According to HSEsol, rocksalt LiBr (Fm-3m) has a conventional cell volume of 158.6 Å³ and a number of atoms in the cell of 8. At the DFT-r2SCAN level, BaWCu2 (P-3m1) shows a volume of the conventional unit cell of 1902 Å³ and a number of atoms in the cell of 80. At the r2SCAN+rVV10 level, NiGa31Sb24As8 (Cm) shows a unit cell volume of 3415 Å³ and a number of formula units Z of 2. At the DFT-r2SCAN level, Th5OsAs4 (P4/nmm) shows a cell volume V (20 atoms) of 537.0 Å³. According to PBE+D3, trigonal Se has a unit cell volume of 78.01 Å³ and a number of atoms in the cell of 3. At the DFT-r2SCAN level, HfTa2C2 (Immm) shows a unit cell volume of 136.8 Å³, a number of formula units Z of 2 and a volume per atom of 13.68 Å³. At the GFN1-xTB (tight binding) level, NbWMo2S8 (P3m1) shows a conventional cell volume (12 atoms) of 205.8 Å³ and a volume per atom of 17.15 Å³. According to vdW-DF, Heusler MgNi2In (Fm-3m) has a unit cell volume (Z = 4) of 243.0 Å³ and a volume per atom of 15.19 Å³. At the DFT-r2SCAN level, Tl3Sb (Fm-3m) shows a conventional cell volume (Z = 4) of 491.0 Å³ and a volume per atom of 30.69 Å³. At the r2SCAN+U+rVV10 level, Na2Cu5Si4O14 (P-1) shows a volume of the conventional unit cell (25 atoms) of 285.2 Å³ and a volume per atom of 11.41 Å³. According to r2SCAN+rVV10, La2BiI2 (P-3m1) has a conventional cell volume (5 atoms) of 200.5 Å³ and a volume per atom of 40.10 Å³. At the DFT-PBEsol level, ZrNbSiC (P-6m2) shows a unit cell volume of 116.9 Å³ and a number of formula units Z of 2. At the EAM (force field) level, TaNi5 (Cmmm) shows a volume of the unit cell of 138.8 Å³ and a number of atoms in the cell of 12. At the PET-OMat-S (machine-learned potential) level, Co2Hf3Ge4 (C2/m) shows a volume of the unit cell of 292.6 Å³ and a number of atoms in the cell of 18. At the GFN1-xTB (tight binding) level, TaSi5C6 (R3) shows a cell volume (hexagonal axes) of 424.5 Å³ and a number of formula units Z of 3. According to PET-OMat-S (machine-learned potential), FeNi3B2 (Fmm2) has a cell volume of 211.4 Å³ and a number of atoms in the cell of 24. At the PET-MAD-S 1.6 (machine-learned potential) level, Ba (I4/mmm) shows a conventional cell volume (2 atoms) of 125.9 Å³. According to PET-OMAD-S (machine-learned potential), Ga2Al2BP5 (R3m) has a conventional cell volume (hexagonal axes, 30 atoms) of 554.2 Å³. According to PBE+D3, InGa2AlSb4 (Pm) has a cell volume V of 245.5 Å³ and a number of formula units Z of 1. According to HSEsol, Mg8Ga16OTe15Se16 (P1) has a unit cell volume of 1537 Å³ and a number of atoms in the cell of 56. At the PBE+D3 level, CuZn2InSe4 (Fmm2) shows a unit cell volume of 761.2 Å³ and a number of formula units Z of 4. At the DFT-PBE level, SrCaZrTiO6 (P4/n) shows a unit cell volume of 255.9 Å³ and a number of atoms in the cell of 20. At the DFT (LDA) level, BeZn2S3 (Imm2) shows a cell volume (Z = 2) of 202.2 Å³. According to PW91, Ge3C (P3m1) has a cell volume V of 154.9 Å³ and a number of formula units Z of 2. At the DFT-r2SCAN level, PdAu3 (Pmm2) shows a unit cell volume of 67.50 Å³ and a number of formula units Z of 1. According to HSE06+D3, Ta3TeI6Br (P3m1) has a volume of the conventional unit cell (Z = 1) of 322.1 Å³. According to DFT-r2SCAN, Hf7TiO16 (P-1) has a conventional cell volume of 543.8 Å³ and a number of atoms in the cell of 48. At the DFT-PBEsol level, CdHgSTe (P3m1) shows a volume of the unit cell of 117.7 Å³ and a number of atoms in the cell of 4. According to DFT-r2SCAN, Mo2NiPt3 (Pmmm) has a unit cell volume of 173.0 Å³ and a number of formula units Z of 2. At the PET-OMAD-S+D3(BJ) (machine-learned potential) level, Mg3Nb2O8 (R-3m) shows a cell volume (hexagonal axes) of 454.5 Å³ and a number of formula units Z of 3. At the DFT-PBE level, double perovskite Ba2YSbO6 (Fm-3m) shows a unit cell volume (Z = 4) of 614.8 Å³. At the DFT-r2SCAN level, Ni3Ge2Si (P6_3/mmc) shows a unit cell volume of 160.2 Å³ and a number of formula units Z of 2.